{"formula": "CuBi2Sr2O6 (Bi2201)", "sg": "Cccm, no. 66", "xc": "r²SCAN+U+rVV10", "size of the spin moment per copper atom with spin-orbit interaction included [μ_B]": 0.51}
{"formula": "Fe6TiHf5", "sg": "Immm, no. 71", "xc": "DFT-r2SCAN", "size of the spin moment per iron atom with spin-orbit interaction included [μ_B]": 0.85}